Calculated properties

When Ca5NpN5 [No. 12] is calculated with r²SCAN, the number of interstitial electrons per formula unit is 0.46. When a-B52C38Si10 (2.845 g/cm3) is calculated with r²SCAN+rVV10 (remark: a learned potential made the glass), the Young modulus is 387.280 GPa, the average bond length is 1.713 Å, the ΔE_form is 0.306 eV/atom and the pressure is 12.421 GPa. We ran MS2 on CdO [Fm-3m] (+2% biaxial strain in the (110) plane) and found that its average DOS within approximately ±0.2 eV of the Fermi level is 0.193 states/eV per atom, its Fermi velocity averaged over the Fermi surface is 2.157 10⁵ m/s, its strain energy is 6.248 meV atom⁻¹ and its mean in-plane stress (negative in compression) is 3.901 GPa. We ran r²SCAN on La2MgCoSn [P4/mmm] and found that its ε_2^inter(0.5 eV) is 47, its ε_2^inter(0.75 eV) is 51, its ε_2^inter(1 eV) is 51, its ε_2^inter(1.25 eV) is 33, its ε_2^inter(1.5 eV) is 17 and its ε_2^inter(2 eV) is 14. We ran r²SCAN on LaTi2Co2 [No. 139] and found that its elastic shear modulus is 21.7 GPa, its Young modulus is 61.1 GPa, its Poisson's ratio (μ) is 0.41, its ρ is 6.65 g/cm³, its bulk modulus is 109 GPa and its Ranganathan–Ostoja-Starzewski anisotropy index is 1.2. When Ni4Mo11N16 [No. 156] (double counting: fixed, bands: r2scan, kelvin: 600) is calculated with r²SCAN+DMFT at 600 K with a fixed double counting, the magnetic-ion contribution to the states at the poorer edge of the DMFT gap (0 if there is no gap or a wide band sets it) is 0.00 %. When GaAlBi [No. 11] is calculated with r²SCAN, the mean atomic volume is 23.4 Å3/atom. We ran r²SCAN with HSE06 band edges on a Nb dopant on a Ti site in Ti2O(PO4)2 [No. 2] (2i Wyckoff site with reduced coordinates (0.28, 0.77, 0.15)) (remark: further charges may be stable) and found that its spectral width of the emission at room temperature (h⁺ capture, initial q = 0) is 0.63 eV. We ran RPA@r²SCAN on SbS2H [R3m] and found that its formation energy is 0.44 eV/atom. When ZrTiSi [No. 129] is calculated with PBEsol+DMFT, the largest long-lived d-shell local moment in the paramagnetic state is 0.291 μ_B, the maximum instantaneous local moment of a d shell is 1.655 μ_B and the mass enhancement m*/m is 1.231. We ran r²SCAN on an Er dopant on a Hf site (site 2 of 2) in TiHf2NbO8 [No. 25] (on 1 of 4 sublattice sites) and found that its average DOS within approximately ±0.4 eV of the Fermi level is 0.300 states/eV per atom, its spin polarization ratio near the Fermi energy is -58.03 %, its total spin magnetic moment of the cell is 2.521 μ_B and its highest spin moment of any atom is 2.895 μ_B. When TiTe [No. 62] is calculated with PBEsol+SOC, the average DOS within approximately ±0.2 eV of the Fermi level is 0.739 states/eV per atom. When CdBe2S3 [No. 119] is calculated with HSE03, the calculated min. direct gap is 3.597 eV. We ran HSE06 on ThRhGeH [No. 129] and found that its bandgap calculated with spin–orbit coupling (SOC) is 0.00 eV. We ran optB88-vdW on Pt3SeS3Te2 [No. 156] (-1.2% (0001) biaxial strain) and found that its average DOS within approximately ±0.2 eV of the Fermi level is 0.311 states/eV per atom. When α-PtO2 [No. 164] is calculated with HSE06, the calculated lowest direct bandgap is 3.60 eV. When Dion–Jacobson RbSr2Ta3O10 is calculated with r²SCAN shifted to the HSE06 gap, the direct absorption edge (α = 1 μm⁻¹) is 4.79 eV, the calculated E_onset − E_g is 1.25 eV, the direct absorption edge (α = 10 μm⁻¹) is 5.66 eV, the direct absorption coefficient at 589 nm is 0.00 per μm and the maximum theoretical PV efficiency for a 0.5-micrometer-thick absorber (direct absorption only) is 0.0 %. When Bi3CuO6 [No. 10] is calculated with r²SCAN, the pressure coefficient of the band gap dE_g/dP is 14.2 meV/GPa, the calculated bandgap volume deformation potential α_V is -1.24 eV, the calculated volume deformation potential of the minimum direct band gap is -0.13 eV and the bulk modulus is 87.3 GPa. We ran r²SCAN+U on MnSb2O6Se [No. 15] and found that its Mn spin moment magnitude (with SOC) is 4.11 μ_B. When Mg3Cu2In [No. 123] is calculated with r²SCAN+SOC, the average DOS within approximately ±0.2 eV of the Fermi level is 0.289 states/eV per atom. When pyrochlore Dy2Ti2O7 is calculated with HSE06 (remark: 4f levels left out), the calculated lowest direct bandgap is 4.50 eV. We ran r²SCAN on Ba2Sr3Ga5Sn [P-6m2] and found that its ε_2^inter(0.5 eV) is 12, its ε_2^inter(0.75 eV) is 18, its ε_2^inter(1 eV) is 31, its ε_2^inter(1.25 eV) is 27, its ε_2^inter(1.5 eV) is 32 and its ε_2^inter(2 eV) is 18. We ran B3LYP on NbF5 [No. 12] (remark: it relaxed far from the starting structure) and found that its calculated lowest direct bandgap is 7.34 eV. When Ra2ScAmO6 [Fm-3m] is calculated with r²SCAN, the mean atomic volume is 15.6 Å3/atom.